Calculated properties

Q: What does GGA-PBE give for Co3IrSi4 (No. 146)?
A: The conventional cell volume (hexagonal axes) is 278.2 Å³ and the number of atoms in the cell is 24.

Q: What does r²SCAN+rVV10 give for Sr2GeSe2S2 (Ama2)?
A: The conventional cell volume (28 atoms) is 748.2 Å³.

Q: What does GGA-PBEsol give for Cd2PI (No. 156)?
A: The conventional cell volume (Z = 1) is 123.9 Å³ and the volume per atom is 30.96 Å³.

Task: estimate the revPBE result for wurtzite ZnS (P63mc).
Answer: conventional cell volume 82.28 Å³ and number of formula units Z 2